With PBEsol, we obtain for trigonal PbFeTeO6 [P312] a volume of the conventional unit cell (9 atoms) of 119.6 Å³.
With r2SCAN, we obtain for orthorhombic ZnP [Pbca] a volume of the conventional unit cell of 274.7 Å³ and a number of atoms in the cell of 16.
Calculations on orthorhombic GaB3N2P2 [Imm2] with PBE+D3(BJ) yield a volume of the conventional unit cell of 227.7 Å³, a number of atoms in the cell of 16 and a volume per atom of 14.23 Å³.
Calculations on monoclinic Ru2O5 [C2/c] with r2SCAN yield a volume of the conventional unit cell of 296.0 Å³ and a number of formula units Z of 4.
With r2SCAN, we obtain for tetragonal CoNb5 [P4/mmm] a volume of the conventional unit cell of 99.91 Å³ and a number of formula units Z of 1.
Calculations on tetragonal Sn2V [I4/mcm] with SevenNet-l3i5 (machine-learned potential) yield a volume of the conventional unit cell of 246.6 Å³, a number of atoms in the cell of 12 and a volume per atom of 20.55 Å³.
Calculations on PtAg2 [Cmcm] with r2SCAN+rVV10 yield a volume of the conventional unit cell of 194.3 Å³ and a number of atoms in the cell of 12.
With PBEsol, we obtain for V2Se3 [Cm] a volume of the conventional unit cell (20 atoms) of 356.3 Å³.
With CHGNet 0.3.0 (machine-learned potential), we obtain for monoclinic LiNaH4O2BrI [Pm] a volume of the conventional unit cell of 162.9 Å³ and a number of atoms in the cell of 10.
Calculations on chalcopyrite SnBeAs2 with r2SCAN yield a volume of the conventional unit cell (Z = 4) of 356.5 Å³.
With vdW-DF3-opt2, we obtain for rhombohedral Ag3K3P2 [R-3m] a volume of the conventional unit cell (hexagonal axes, Z = 3) of 621.0 Å³.
Calculations on ZrTiS4 [P-3m1] with r2SCAN+rVV10 yield a volume of the conventional unit cell of 126.4 Å³ and a number of formula units Z of 1.
Calculations on KCuAlF6 [P4mm] with r2SCAN yield a volume of the conventional unit cell of 118.8 Å³ and a number of atoms in the cell of 9.
Calculations on orthorhombic Zn2NCl [Pna21] with PBEsol yield a volume of the conventional unit cell (16 atoms) of 260.0 Å³.
With r2SCAN, we obtain for orthorhombic SnBiBaF7 [Pca21] a volume of the conventional unit cell (40 atoms) of 665.6 Å³.
Calculations on triclinic NiBBi [P-1] with r2SCAN+rVV10 yield a volume of the conventional unit cell (Z = 24) of 1255 Å³.